First-principles data

HgY in Pm-3m by r2SCAN => ħω_p (r²SCAN) 4.87 eV, r2SCAN resistivity of a square wire of width 8 nm at room temperature 43.4 μΩ-cm, phonon-limited resistivity at 77 K from the Ziman formula (r2SCAN) 7.08 μΩ-cm, temperature coefficient of the phonon-limited resistivity at room temperature in r2SCAN 0.34 % per K, Drude relaxation time at room temperature (r2SCAN) 6.5 fs, resistivity ratio of the least conductive to the most conductive direction at the r2SCAN level 1
RhTeTi6 in Pm-3 by PBE => formation enthalpy -0.4 eV per atom
TiPt2Al in P4mm by PET-OMAD-S (machine-learned potential) => elastic stiffness c44 64.94 GPa, Poisson's ratio (Voigt–Reuss–Hill average) 0.384
monoclinic NaS2Sb by r²SCAN+rVV10 => CBM effective mass 0.39 m_e
AuCuSn2 in P-3m1 by r2SCAN => bulk modulus B0 90 GPa
Be2C2N2Ti3 in R-3m by r2SCAN => mean atomic volume 9 A^3/atom
Sb2Ta in I4/mcm by PBEsol => mean atomic volume 22 A^3/atom
Al2FeNi in P4/mmm by r2SCAN => mass density 5.95 g cm⁻³, cohesive energy (E_coh) 4.56 eV per atom, total density of states (TDOS) at EF 0.51 per eV per atom
BInN2 in P-4m2, +1% (001) biaxial strain, out-of-plane dimension fixed by PBEsol => calculated minimum direct band gap 0.748 eV
K2Be(CO3)2 in C2 by r2SCAN => mass density 2.24 g cm⁻³, E_hull (compound itself excluded from the hull) 5 meV atom⁻¹, cohesive energy (E_coh) 5.44 eV per atom
ordered Mg0.5Zn0.5Se in P3m1, +2% (0001) biaxial strain, out-of-plane dimension fixed by LDA => hole conductivity effective mass (directional harmonic mean) 0.351 m_e
antifluorite K2Se by HSE06 => calculated Eg^dir 3.13 eV